{"formula": "MgCd4S5", "sg": "R3m", "case": "Mg vacancy", "xc": "r²SCAN+rVV10 with HSE06 band edges", "remark": "further charges may be stable", "zero phonon line (electron capture at charge -1) [eV]": 1.09, "relaxation energy (electron capture at charge -1) [eV]": 0.58, "mean phonon energy (electron capture at charge -1) [meV]": 29, "lower bound on the Huang Rhys factor (electron capture at charge -1)": 19.8, "classical barrier to nonradiative capture (electron capture at charge -1) [eV]": 0.11, "emission peak if radiative (electron capture at charge -1) [eV]": 0.51}
{"formula": "cubic aluminium phosphide", "case": "Ti replacing Al (Ti_Al)", "xc": "r²SCAN with HSE06 band edges", "zero phonon line (hole capture at charge 0) [eV]": 1.34, "relaxation energy (hole capture at charge 0) [eV]": 0.19, "mean phonon energy (hole capture at charge 0) [meV]": 46, "lower bound on the Huang Rhys factor (hole capture at charge 0)": 4.1, "classical barrier to nonradiative capture (hole capture at charge 0) [eV]": 1.77, "emission peak if radiative (hole capture at charge 0) [eV]": 1.15}
{"formula": "BaZnBO3F", "sg": "P-6", "case": "O-on-F antisite (O_F)", "xc": "r²SCAN with HSE06 band edges", "zero phonon line (electron capture at charge 0) [eV]": 3.57, "relaxation energy (electron capture at charge 0) [eV]": 1.14, "mean phonon energy (electron capture at charge 0) [meV]": 56, "lower bound on the Huang Rhys factor (electron capture at charge 0)": 20.4, "classical barrier to nonradiative capture (electron capture at charge 0) [eV]": 1.29, "emission peak if radiative (electron capture at charge 0) [eV]": 2.43}
{"formula": "gamma-yttrium pyrosilicate", "case": "missing Si atom (v_Si)", "xc": "r²SCAN with HSE06 band edges", "zero phonon line (electron capture at charge -3) [eV]": 2.83, "relaxation energy (electron capture at charge -3) [eV]": 1.52, "mean phonon energy (electron capture at charge -3) [meV]": 62, "lower bound on the Huang Rhys factor (electron capture at charge -3)": 24.4, "classical barrier to nonradiative capture (electron capture at charge -3) [eV]": 0.28, "emission peak if radiative (electron capture at charge -3) [eV]": 1.30}
{"formula": "AuAsO4", "sg": "C2/c", "case": "Cr replacing As (Cr_As)", "xc": "r²SCAN with HSE06 band edges", "zero phonon line (electron capture at charge +1) [eV]": 2.42, "relaxation energy (electron capture at charge +1) [eV]": 0.36, "mean phonon energy (electron capture at charge +1) [meV]": 80, "lower bound on the Huang Rhys factor (electron capture at charge +1)": 4.6, "emission peak if radiative (electron capture at charge +1) [eV]": 2.05}
{"formula": "Sc2(CN2)3 (scandium carbodiimide)", "sg": "R-3c", "case": "S replacing N (S_N)", "xc": "r²SCAN with HSE06 band edges", "zero phonon line (hole capture at charge -1) [eV]": 3.06, "relaxation energy (hole capture at charge -1) [eV]": 1.12, "mean phonon energy (hole capture at charge -1) [meV]": 86, "lower bound on the Huang Rhys factor (hole capture at charge -1)": 13.0, "classical barrier to nonradiative capture (hole capture at charge -1) [eV]": 0.84, "emission peak if radiative (hole capture at charge -1) [eV]": 1.94}
{"formula": "Mg3ZnS4", "sg": "P-43m", "case": "Zn on S's site", "xc": "r²SCAN with HSE06 band edges", "remark": "further charges may be stable", "zero phonon line (hole capture at charge +1) [eV]": 2.39, "relaxation energy (hole capture at charge +1) [eV]": 1.00, "emission peak if radiative (hole capture at charge +1) [eV]": 1.39, "emission width at 300 K (hole capture at charge +1) [eV]": 0.56}
{"formula": "rutile hafnia", "sg": "P42/mnm", "case": "Sc replacing Hf (Sc_Hf)", "xc": "r²SCAN with HSE06 band edges", "remark": "further charges may be stable", "zero phonon line (electron capture at charge 0) [eV]": 5.04, "relaxation energy (electron capture at charge 0) [eV]": 1.26, "mean phonon energy (electron capture at charge 0) [meV]": 50, "lower bound on the Huang Rhys factor (electron capture at charge 0)": 25.3, "classical barrier to nonradiative capture (electron capture at charge 0) [eV]": 2.83, "emission peak if radiative (electron capture at charge 0) [eV]": 3.78}
{"formula": "ferroelectric lithium tantalate", "sg": "R3c", "case": "W replacing Li (W_Li)", "xc": "DD-RSH-CAM", "zero phonon line (hole capture at charge +4) [eV]": 3.63, "relaxation energy (hole capture at charge +4) [eV]": 1.53, "mean phonon energy (hole capture at charge +4) [meV]": 78, "lower bound on the Huang Rhys factor (hole capture at charge +4)": 19.8, "classical barrier to nonradiative capture (hole capture at charge +4) [eV]": 0.71, "emission peak if radiative (hole capture at charge +4) [eV]": 2.09}
{"formula": "tetragonal rutile stannic oxide", "case": "Si replacing Sn (Si_Sn)", "xc": "DFT-HSE06", "zero phonon line (electron capture at charge +1) [eV]": 2.35, "relaxation energy (electron capture at charge +1) [eV]": 1.27, "mean phonon energy (electron capture at charge +1) [meV]": 58, "lower bound on the Huang Rhys factor (electron capture at charge +1)": 21.8, "classical barrier to nonradiative capture (electron capture at charge +1) [eV]": 0.23, "emission peak if radiative (electron capture at charge +1) [eV]": 1.08}
{"formula": "Ba2CaUO6", "sg": "C2/m", "case": "Ca on U's site", "xc": "r²SCAN with HSE06 band edges", "zero phonon line (electron capture at charge -3) [eV]": 1.93, "relaxation energy (electron capture at charge -3) [eV]": 1.17, "mean phonon energy (electron capture at charge -3) [meV]": 42, "lower bound on the Huang Rhys factor (electron capture at charge -3)": 27.6, "classical barrier to nonradiative capture (electron capture at charge -3) [eV]": 0.12, "emission peak if radiative (electron capture at charge -3) [eV]": 0.76}
{"formula": "MgCdSe2", "sg": "R3m", "case": "Cd on Se's site, site 3a at 0 0 0.88", "xc": "r²SCAN+rVV10 with HSE06 band edges", "zero phonon line (hole capture at charge +1) [eV]": 1.42, "relaxation energy (hole capture at charge +1) [eV]": 0.66, "mean phonon energy (hole capture at charge +1) [meV]": 13, "lower bound on the Huang Rhys factor (hole capture at charge +1)": 52.8, "classical barrier to nonradiative capture (hole capture at charge +1) [eV]": 0.22, "emission peak if radiative (hole capture at charge +1) [eV]": 0.76}
{"formula": "chalcopyrite silver aluminium sulfide", "case": "Cl replacing S (Cl_S)", "xc": "r²SCAN with HSE06 band edges", "zero phonon line (hole capture at charge 0) [eV]": 2.99, "relaxation energy (hole capture at charge 0) [eV]": 0.87, "mean phonon energy (hole capture at charge 0) [meV]": 22, "lower bound on the Huang Rhys factor (hole capture at charge 0)": 39.3, "classical barrier to nonradiative capture (hole capture at charge 0) [eV]": 1.28, "emission peak if radiative (hole capture at charge 0) [eV]": 2.12}
{"formula": "Mg4Nb2O9", "sg": "P-3c1", "case": "Ti on Nb's site", "xc": "r²SCAN with HSE06 band edges", "remark": "further charges may be stable", "zero phonon line (electron capture at charge 0) [eV]": 4.17, "relaxation energy (electron capture at charge 0) [eV]": 1.03, "mean phonon energy (electron capture at charge 0) [meV]": 68, "lower bound on the Huang Rhys factor (electron capture at charge 0)": 15.1, "classical barrier to nonradiative capture (electron capture at charge 0) [eV]": 2.39, "emission peak if radiative (electron capture at charge 0) [eV]": 3.14}
{"formula": "GaAl7N8", "sg": "Cm", "case": "N on Ga's site", "xc": "r²SCAN with HSE06 band edges", "zero phonon line (hole capture at charge -1) [eV]": 2.86, "relaxation energy (hole capture at charge -1) [eV]": 1.03, "mean phonon energy (hole capture at charge -1) [meV]": 58, "lower bound on the Huang Rhys factor (hole capture at charge -1)": 17.6, "classical barrier to nonradiative capture (hole capture at charge -1) [eV]": 0.81, "emission peak if radiative (hole capture at charge -1) [eV]": 1.83}
{"formula": "C", "sg": "Fd-3m", "case": "Sn on C's site", "xc": "DD-RSH-CAM", "zero phonon line (electron capture at charge +1) [eV]": 5.14, "relaxation energy (electron capture at charge +1) [eV]": 0.18, "mean phonon energy (electron capture at charge +1) [meV]": 149, "lower bound on the Huang Rhys factor (electron capture at charge +1)": 1.2, "classical barrier to nonradiative capture (electron capture at charge +1) [eV]": 35.14, "emission peak if radiative (electron capture at charge +1) [eV]": 4.96}